[r2SCAN+rVV10] NdNpO2I2 [P4mm]: electron effective mass for density of states calculations = 4.3 m0, effective conduction band density of states (300 K) = 2.2e+20 cm^-3, energy separation to the next conduction band of the same spin = 0.10 eV, mh = 23 m0, density-of-states mass md* for holes = 17 m0, NV (300 K) = 1.8e+21 cm^-3
[DFT-r2SCAN] Ba2Ca2OSe2F2 [#139]: mean Bader charge on barium atoms = 1.61 e, mean Bader charge on calcium atoms = 1.47 e, mean Bader charge on oxygen atoms = -1.51 e, mean Bader charge on selenium atoms = -1.47 e, mean Bader charge on fluorine atoms = -0.86 e
[WC] RbTaSe2 [#187]: calculated bandgap energy = 0.53 eV
[DFT-r2SCAN] Mg14AlBi [#38]: mean Bader charge on aluminum atoms = -2.65 e, mean Bader charge on bismuth atoms = -2.22 e
[HISS] ordered Ga0.5Al0.5P [#11], (001) surface, t_film = 6.4 Å: surface ionization energy = 6.35 eV
[SevenNet-l3i5 (machine-learned potential)] anti-CdI2-type Ti2O, uniaxial [1-100] strain of +2%, laterally clamped: min. optical phonon freq. at Γ (imag. as negative) = 180.3 cm^-1
[DFT-r2SCAN] Pd8As2Se [#12]: occupation n_4d per Pd atom = 9.2, normalized first moment of the occupied Pd 4d projected density of states about EF = -2.95 eV, occupation n_4s per As atom = 1.6, normalized first moment of the occupied As 4s projected density of states about EF = -12.36 eV, occupation n_4p per As atom = 3.4, normalized first moment of the occupied As 4p projected density of states about EF = -5.22 eV
[r2SCAN+rVV10] C3H10N2TeZn [#57], (001) surface, H-terminated, with H and N beneath, from the bulk band edges: surface ionization energy = 4.27 eV
[Boltzmann equation in r2SCAN+U] Mn2TiO6 [#136], temperature: 300 (remark: without scattering by spins): r2SCAN+U BTE lattice thermal conductivity κ_lat at room temperature, averaged over x, y and z = 25.29 W/mK, lowest directional κL at room temperature (r2SCAN+U, phonon BTE) = 21.20 W/mK, r2SCAN+U Boltzmann-transport phonon thermal conductivity anisotropy factor (highest/lowest direction) at room temperature = 1.58
[DFT-r2SCAN] Hf3Ni4Sb4 [#121], (001) surface, terminated by a half layer of Ni, with Sb beneath: WF = 3.83 eV
[G0W0 from r2SCAN] NiAs-type NiTe [P63/mmc]: τe at 2 eV (G₀W₀) = 3.4 fs, mean free path for inelastic scattering of 2 eV electrons at the G0W0 level = 1.8 nm, mean free path for inelastic scattering of 5 eV electrons at the G0W0 level = 2.7 nm, G0W0 quasiparticle lifetime of holes 2 eV below the Fermi level = 3.4 fs, hole λ_inel (2 eV, G₀W₀) = 0.38 nm
[DFT-r2SCAN] V3Co20B6 [#225], (100) surface, terminated by a half layer of V, with B beneath: mean in-plane tensile surface stress = 1.6 N/m
[r2SCAN+rVV10] body-centered tetragonal In (101)/MAX-phase Ti2GaN (0001) junction, coincidence cell 3: work of separation = 3.05 J m⁻², minimum atom–atom distance between film and substrate = 2.82 Å, contact potential difference (CPD) = -0.929 eV
[r2SCAN with HSE06 band edges] Ag3BO3 [#167], substitutional cadmium impurity at the silver site (CdAg), μi fixed by the host's decomposition phases: energy of formation for net charge +1 with the electron chemical potential at the VBM = 0.23 eV, energy of formation for net charge -1 with the electron chemical potential at the VBM = 4.47 eV
[r2SCAN+rVV10] Ba4PdSI2 [#10]: occupation n_5p per I atom = 5.7, normalized first moment of the occupied I 5p projected density of states about EF = -5.24 eV
[OFR2] CaGa3Al [#107]: electronic density of states near the Fermi level (within about 0.2 eV) = 0.183 states/eV per atom